Calculated properties

Formula  Space group  Theory  Reflectivity at 58.4 nm (TDDFT) [%]  Reflectivity at 30.4 nm (TDDFT) [%]  TD-DFT optical penetration depth δp at λ = 58.4 nm [nm]  TD-DFT optical penetration depth δp at λ = 30.4 nm [nm]
TcIr2  Cmcm  DFT-r2SCAN  36.6  1.33  3.5  14.5